{"compound": "SrBe2P2", "space_group": "I4/mmm", "system": "temperature: 300", "method": "Boltzmann equation in PET-OMAD (on a structure that the potential relaxed and DFT didn't)", "phonon MFP at 50% of cumulative κ_L at room temperature from the Boltzmann transport equation with an MLIP [nm]": 5.0}
{"compound": "MgF2", "space_group": "Pbcn", "system": "temperature: 300", "method": "Boltzmann equation in PET-MAD (on a structure that the potential relaxed and DFT didn't)", "phonon MFP at 50% of cumulative κ_L at room temperature from the Boltzmann transport equation with an MLIP [nm]": 19.2}
{"compound": "LiTaSe2", "space_group": "P63/mmc", "system": "temperature: 300", "method": "Boltzmann equation in PET-MAD (on a structure that the potential relaxed and DFT didn't)", "phonon MFP at 50% of cumulative κ_L at room temperature from the Boltzmann transport equation with an MLIP [nm]": 28.8}
{"compound": "PtGeS", "space_group": "P213", "system": "temperature: 300", "method": "Boltzmann equation in PET-OMAD (on a structure that the potential relaxed and DFT didn't)", "phonon MFP at 50% of cumulative κ_L at room temperature from the Boltzmann transport equation with an MLIP [nm]": 166.0}